Calculated properties

Q: What does PBEsol give for TiNb₃ (space group Immm)?
A: The conventional cell volume (Z = 2) is 137.8 Å³.

Task: estimate the vdW-DF-cx result for HgTl2O (space group R3m).
Answer: volume of the conventional unit cell (hexagonal axes) 283.9 Å³ and number of atoms in the cell 12